Calculated properties

HSEsol predicts that trigonal Y$_4$Ge$_2$BrCl$_3$ (P3m1) has a unit cell volume of 274.9 Å³ and a number of formula units Z of 1.
DFT-HSE06 predicts that monoclinic Cu$_2$TiSe$_3$ (C2/m) has a unit cell volume (Z = 4) of 472.6 Å³.
r2SCAN+D3(BJ) predicts that trigonal ordered MoPtS$_{2.5}$Te$_{1.5}$ (P3m1) has a unit cell volume of 249.7 Å³ and a number of atoms in the cell of 12.
DFT-r2SCAN gives tetragonal W$_4$Cu (I4/m) a unit cell volume of 152.4 Å³ and a number of formula units Z of 2.